Simulation summary

According to DFT-r2SCAN, Mg migration by the interstitial mechanism in GaSb (zinc-blende, charge +2) has a three-dimensional diffusion barrier of 0.66 eV. According to RPA+ on HSE06's orbitals, C hopping between interstitial positions in ZnO (+2 charge state) (remark: this method missed its lab check) has a hopping barrier within the (0 0 1) plane of 1.03 eV. At the DFT-HSE06 level, Ni hopping between interstitial positions in GaAs (neutral) shows a three-dimensional migration energy of 0.43 eV. At the r2SCAN+U on a learned potential's paths level, La migration by the interstitial mechanism in LaVO3 (space group P21/c) (charge: 3, path: the easiest) shows a migration barrier Em of 1.18 eV. According to CCSD(T) embedded in RPA+, Mo migration by the interstitial mechanism in SiC (3C, charge 0) (remark: this method missed its lab check) has a three-dimensional diffusion barrier of 2.69 eV. At the DFT-r2SCAN level, Si hopping between interstitial positions in AlN (neutral) shows a barrier to migration along the (0 0 1) plane of 0.70 eV and an activation barrier for 3D migration (upper bound) of 1.46 eV. At the r2SCAN on a learned potential's paths level, migration of the O vacancy in tetragonal Ti₄Sr₃BaO₁₂ (space group P4/mmm, tetragonal) (ion charge: -2, path: the easiest) shows a migration barrier Em of 0.67 eV. At the DFT-r2SCAN level, Co migration by the interstitial mechanism in InP (zinc-blende, charge +1, unpaired electrons: 2) (remark: The search reached its limit of time before it had tried every likely hop, so a lower path is likelier than usual) shows a three-dimensional diffusion barrier of 0.51 eV. At the RPA+ on HSE06's orbitals level, Ni migration by the interstitial mechanism in HfSiO4 (zircon-type, charge +2, unpaired electrons: 2) (remark: this method missed its lab check) shows a [0 0 1] migration barrier of 0.79 eV. At the RPA+ on HSE06's orbitals level, the Zr–vacancy pair moving on the Ga sublattice in Ga₂O₃ (β-phase, -2 charge state) (remark: r2SCAN's barrier changed by -0.36 eV from the smaller supercell to the larger, so it may not be converged in the cell's size; r2SCAN's value in the smaller cell, where this and the later corrections are taken, differs from the larger cell's by 0.36 eV; this method missed its lab check) shows a [0 1 0] migration barrier of 2.25 eV. According to RPA+ on HSE06's orbitals, Ru migration by the interstitial mechanism in Si (diamond-cubic, charge 0, unpaired electrons: 2) (remark: By the program's test, r2SCAN's top is a crossing of two electronic states, and not a smooth saddle) has a three-dimensional diffusion barrier of 1.12 eV. At the DFT-HSE06 level, Ar migration by the interstitial mechanism in BN (space group P63/mmc) (hexagonal, charge 0) shows a barrier to migration along the (0 0 1) plane of 0.06 eV. According to DFT-r2SCAN, F hopping between interstitial positions in trigonal La₂O₃ (space group P-3m1, trigonal) (hexagonal, -1 charge state) has a barrier to migration along the (0 0 1) plane of 1.23 eV and an activation barrier for 3D migration (upper bound) of 1.71 eV. According to DFT-r2SCAN, Co migration by the interstitial mechanism in ZrSiO4 (space group I41/amd) (zircon-type, charge +1, unpaired electrons: 2) (remark: By the program's test, r2SCAN's top is a crossing of two electronic states, and not a smooth saddle) has a [0 0 1] migration barrier of 0.64 eV and an activation barrier for 3D migration (upper bound) of 2.36 eV. At the DFT-r2SCAN level, B migration by the interstitial mechanism in TiO2 (anatase, charge +3) (remark: this method missed its lab check) shows a three-dimensional diffusion barrier of 1.16 eV. According to HSE06 on a learned potential's paths, migration of the Mg vacancy in orthorhombic ZnMgO₂ (space group Pmc2₁, orthorhombic) (ion charge: 2, path: the easiest) has a migration barrier Em of 1.24 eV. According to DFT-HSE06, As hopping between interstitial positions in tetragonal GeO₂ (space group P4₂/mnm, tetragonal) (rutile, +5 charge state) has a [1 0 0] migration barrier of 1.46 eV. At the RPA+ on r2SCAN's orbitals level, F migration by the interstitial mechanism in SnO2 (rutile, charge -1) (remark: this method missed its lab check) shows a [0 0 1] migration barrier of 0.08 eV. At the DFT-HSE06 level, the Be–vacancy pair moving on the Al sublattice in monoclinic Al₂O₃ (space group C2/m, monoclinic) (θ-phase, -4 charge state) (remark: The guest and the vacancy have formal charges of one sign, so they may repel, and be kept together only by the definition) shows a [0 1 0] migration barrier of 2.30 eV and a highest transition state energy for dopant hopping of 1.87 eV. At the DFT-HSE06 level, the Cl–vacancy pair moving on the S sublattice in WS₂ (bulk 2H, +1 charge state) (remark: At the highest saddle the closed shell isn't the lowest electronic state; this method missed its lab check) shows a diffusion barrier (at least along [1 0 0]) of 3.39 eV. At the DFT-r2SCAN level, Hf hopping between interstitial positions in cubic Cu₂O (space group Pn-3m, cubic) (cuprite, +2 charge state) (remark: At the lowest form or the saddle a carrier is only weakly bound, and spreads over much of the supercell; The lowest form's or the saddle's largest moves, in the smaller cell and then in HSE06, add up to over 0.8 Å, so HSE06's value is less sure; At the highest saddle the closed shell isn't the lowest electronic state) shows a three-dimensional migration energy of 0.61 eV. At the r2SCAN on a learned potential's paths level, migration of the K vacancy in monoclinic KUO₁₁N₃ (space group C2/c, monoclinic) (ion charge: 1, path: the easiest) shows a migration barrier Em of 1.24 eV. According to RPA+ on HSE06's orbitals, Ca migration by the interstitial mechanism in CdTe (zinc-blende, charge +2) (remark: this method missed its lab check) has a three-dimensional diffusion barrier of 1.08 eV.